1. Cu3Au(111) on LaScO3(010) (orthorhombic perovskite structure): r2SCAN+rVV10 spacing 2.01 Å
2. rhombohedral Ga$_{5}$In$_{2}$P$_{7}$ (R3m, #160): MACE-MPA-0+D3(BJ) (machine-learned potential) volume 22 Å³/atom
3. orthorhombic Sc$_{4}$PAs$_{3}$ (Cmmm, #65), -3% axial strain in the [010] direction: DFT (r2SCAN) lowest optical phonon at the zone centre (negative if imaginary) 122.8 cm⁻¹
4. orthorhombic Li$_{2}$CsCl$_{2}$F (Cmcm, #63): r2SCAN+rVV10 field gradient Vzz (Cs) 6.51 ×10²¹ V/m², field gradient's asymmetry (Cs) 0.23, quadrupole coupling size (Cs) 0.540 MHz, highest NQR line (Cs) 0.115 MHz, field gradient Vzz (Li) 0.116 ×10²¹ V/m², field gradient's asymmetry (Li) 0.23
5. hexagonal InPtSc (P$\bar{6}$2m, #189): PBEsol + spin-orbit coupling superconducting gap 0.18 meV, gap spread 83 %, London penetration depth 75 nm, coherence length 240 nm, Sommerfeld coefficient with phonon enhancement 8.0 mJ/(K² mol of formula units), states of both spins at Fermi level 0.72 per eV per atom
6. (La$_{0.875}$Gd$_{0.125}$)$_{2}$O$_{3}$ (P$\bar{3}$m1, #164), random-alloy phase: DFT (r2SCAN) volume 16 Å³/atom
7. Li/GaN(0001): DFT (r2SCAN) interface energy 0.24 J/m²
8. rhombohedral SiAs$_{2}$Te$_{4}$ (R$\bar{3}$m, #166): r2SCAN + spin-orbit coupling (remark: The undoped crystal's own electrons and holes change the coefficient by 10 μV/K or more up to 10²⁰ per cm³ at 300 K, up to 10²⁰ at 600 K and up to 10²¹ at 900 K, and the second set's often at heavier doping and lower temperature too. Those values, of which some even have their sign reversed, hang on the overlap, and on giving electrons and holes the same relaxation time. r2SCAN can close a real gap. HSE06 gives these bands a gap of 0.02 eV) undoped conductivity over relaxation time (a, 300 K) 15 ×10¹⁸ per Ω m s, undoped conductivity over relaxation time (a, 600 K) 28 ×10¹⁸ per Ω m s, undoped conductivity over relaxation time (c, 300 K) 8.3 ×10¹⁸ per Ω m s, undoped conductivity over relaxation time (c, 600 K) 16 ×10¹⁸ per Ω m s